At the DFT (r2SCAN) level, antiperovskite Mg₃NBi shows a unit cell volume of 84.45 Å³ and a number of atoms in the cell of 5.

At the DFT-PBEsol level, monoclinic CdSnSi₂O₇ (C2) shows a volume of the conventional unit cell of 264.3 Å³, a number of atoms in the cell of 22 and a volume per atom of 12.01 Å³.

At the DFT-PBE level, monoclinic Sn₃GeO₈ (C2/m) shows a volume of the unit cell of 284.7 Å³ and a number of atoms in the cell of 24.

According to r2SCAN+U, monoclinic SrZnNiO₃ (P2₁/m) has a cell volume V (72 atoms) of 884.2 Å³ and a volume per atom of 12.28 Å³.

According to DFT (r2SCAN), orthorhombic RhAuGa₄ (Imma) has a volume of the unit cell (24 atoms) of 425.0 Å³.

At the vdW-DF-C09 level, p-chloranil (C₆Cl₄O₂) shows a unit-cell volume of 357.4 Å³ and a number of atoms in the cell of 24.

At the r2SCAN+D3(BJ) level, rhombohedral MgGeH₆ (R3̄) shows a cell volume V (hexagonal axes) of 212.2 Å³, a number of atoms in the cell of 24 and a volume per atom of 8.841 Å³.

According to DFT-PBEsol, trigonal La₃LuS₆ (P3m1) has a cell volume (Z = 1) of 244.5 Å³.

According to hybrid DFT (HSE06), tetragonal TaSe₂ (P4₂/mnm) has a unit-cell volume (Z = 2) of 138.1 Å³ and a volume per atom of 23.01 Å³.

At the HSE06+D3 level, C6H2Ga2Cl2O4 (P-1) shows a volume of the unit cell (16 atoms) of 211.8 Å³.

At the DFT (r2SCAN) level, hexagonal ScAuSi (P6̄m2) shows a unit cell volume (Z = 2) of 106.0 Å³.

According to MACE-MPA-0 (machine-learned potential), Ti₃C₂Ge MAX phase has a volume of the unit cell of 148.1 Å³ and a number of atoms in the cell of 12.

At the DFT-PBEsol level, orthorhombic CsKCdPb (Ama2) shows a unit cell volume (Z = 4) of 668.8 Å³.

At the DFT (r2SCAN) level, Sc2HfCu4Si4 (Immm) shows a volume of the unit cell (22 atoms) of 323.6 Å³.

According to r2SCAN+rVV10, baddeleyite-type NbON has a volume of the unit cell of 127.8 Å³ and a number of atoms in the cell of 12.

At the DFT (r2SCAN) level, tetragonal Ba₅Gd₈Zn₄O₂₁ (I4/m) shows a unit cell volume (Z = 2) of 1113 Å³.

According to DFT-PBE, zinc-blende AlAs has a volume of the conventional unit cell of 188.4 Å³, a number of atoms in the cell of 8 and a volume per atom of 23.54 Å³.

At the PET-OMat-S (machine-learned potential) level, tetragonal Mn₃NiAs (P4/mmm) (remark: not the ground state) shows a volume of the conventional unit cell (Z = 1) of 87.74 Å³.

At the r2SCAN+rVV10 level, orthorhombic Mo₂CoCu (Pmm2) shows a volume of the unit cell of 51.85 Å³, a number of atoms in the cell of 4 and a volume per atom of 12.96 Å³.

According to DFT-PBEsol, cubic RbZnF₃ has a unit cell volume of 69.21 Å³ and a number of atoms in the cell of 5.

At the DFT-PBE level, tetragonal NbBeSi (P4/nmm) shows a unit cell volume (6 atoms) of 78.96 Å³.

At the SCAN+rVV10 level, cubic Cd₄TeS₃ (P4̄3m) shows a cell volume (8 atoms) of 217.8 Å³ and a volume per atom of 27.23 Å³.

According to DFT-PBEsol, rhombohedral Zn₂Sc₃AlO₈ (R3̄m) has a unit cell volume (hexagonal axes, Z = 3) of 471.5 Å³.

At the DFT (LDA) level, MoSiC2 (P-4m2) shows a volume of the unit cell (4 atoms) of 45.49 Å³ and a volume per atom of 11.37 Å³.

According to PET-OMat-S+D3(BJ) (machine-learned potential), CaCdBr4 (C2/m) has a unit-cell volume of 367.2 Å³, a number of atoms in the cell of 12 and a volume per atom of 30.60 Å³.

At the DFT-PBEsol level, beta-MnO2 (P42/mnm) (remark: not the ground state) shows a conventional cell volume of 54.90 Å³, a number of formula units Z of 2 and a volume per atom of 9.150 Å³.

According to MEAM (force field), B2 NiTi (Pm3̄m) has a volume of the conventional unit cell of 26.98 Å³, a number of atoms in the cell of 2 and a volume per atom of 13.49 Å³.

According to DFT (r2SCAN), triclinic Pb₁₅Zr₁₆RuO₄₈ (P1) has a cell volume V of 1167 Å³ and a number of atoms in the cell of 80.

At the r2SCAN+U level, Tb₂Ru₂O₇ pyrochlore shows a cell volume (88 atoms) of 1057 Å³.

According to r2SCAN+SOC, orthorhombic Sc₃Ag₂RhGe₃ (Amm2) has a cell volume V (18 atoms) of 319.1 Å³ and a volume per atom of 17.73 Å³.

According to r2SCAN+rVV10, monoclinic InTaS₃I (Pc) has a cell volume V (Z = 4) of 669.1 Å³.

According to r2SCAN+rVV10, monoclinic Co₂FeSe₄ (C2/m) has a cell volume of 237.3 Å³ and a number of atoms in the cell of 14.